We ran r2SCAN on Na5NiO2S (space group P4/mmm, tetragonal) and found that its conventional cell volume is 165.2 Å³ and its number of formula units Z is 1.
When half-Heusler FeTiTe is calculated with r2SCAN, the unit-cell volume (Z = 4) is 199.6 Å³.
We ran PBEsol on RhPb2 (space group Fm-3m) and found that its cell volume (12 atoms) is 283.6 Å³.
When LaIrSi3 (space group I4mm, tetragonal) is calculated with PBE, the cell volume V (Z = 2) is 182.8 Å³ and the volume per atom is 18.28 Å³.
When Hf4PtS6Se4 (space group P3m1, trigonal) is calculated with r²SCAN+D3(BJ)-ATM, the unit-cell volume (15 atoms) is 345.0 Å³.
We ran PBEsol on Fe2Co5 (space group Immm) and found that its conventional cell volume (Z = 2) is 149.1 Å³ and its volume per atom is 10.65 Å³.
We ran r2SCAN on Ta4V13Cr3B16 (space group Pmmm) and found that its cell volume (Z = 1) is 356.0 Å³.
When LiCuBr2 (space group P4/mmm, tetragonal) is calculated with PBE, the unit cell volume (4 atoms) is 80.67 Å³.
When hafnium metal (space group Cmcm, orthorhombic) is calculated with PBE, the unit cell volume (4 atoms) is 89.76 Å³.
When HfZrTiN3 (space group Imm2) is calculated with PBEsol, the cell volume V is 130.9 Å³ and the number of formula units Z is 2.
When sulvanite-type copper vanadium selenide is calculated with PET-OMAD-S (machine-learned potential), the volume of the unit cell (Z = 1) is 167.4 Å³ and the volume per atom is 20.93 Å³.
We ran PBEsol on ZrMoP (space group P-62m) and found that its unit cell volume (Z = 3) is 140.5 Å³.
We ran PET-OMAD-S (machine-learned potential) on Pb2ZnSTe2 (space group P-3m1, trigonal) and found that its unit cell volume (6 atoms) is 161.9 Å³.
When Cs2RhO2 (space group Immm) is calculated with r2SCAN, the conventional cell volume is 205.2 Å³ and the number of formula units Z is 2.
We ran LDA on Pb2ZnS2Se (space group Cm, monoclinic) and found that its conventional cell volume is 290.9 Å³, its number of atoms in the cell is 12 and its volume per atom is 24.24 Å³.
When α-cobaltous sulfate is calculated with r2SCAN, the unit cell volume (24 atoms) is 266.4 Å³.
When TaFe4Ge2 (space group R3m) is calculated with PBE, the conventional cell volume (hexagonal axes) is 277.2 Å³ and the number of formula units Z is 3.
We ran PBEsol on Na3LiGa4C4 (space group P-6m2, hexagonal) and found that its volume of the conventional unit cell is 175.3 Å³, its number of formula units Z is 1 and its volume per atom is 14.61 Å³.
When LiHoSe2 (space group R-3m, rhombohedral) is calculated with r2SCAN, the unit-cell volume (hexagonal axes, 12 atoms) is 274.2 Å³ and the volume per atom is 22.85 Å³.
When In3Ga3P4Sb2 (space group Cm, monoclinic) is calculated with r2SCAN, the cell volume V is 614.5 Å³ and the number of formula units Z is 2.
When Na5CuN2 (space group I4/mmm) is calculated with PBEsol, the cell volume V (16 atoms) is 367.0 Å³.
When fluorite-type cobalt disilicide (space group Fm-3m, cubic) is calculated with PBE, the unit cell volume is 155.1 Å³ and the number of formula units Z is 4.
When LiFeF6 (space group P312, trigonal) is calculated with MACE-MPA-0 (machine-learned potential), the cell volume (8 atoms) is 100.4 Å³.
We ran r²SCAN+rVV10 on HgZnTe2 (space group I-42d, tetragonal) and found that its unit cell volume is 498.4 Å³ and its number of formula units Z is 4.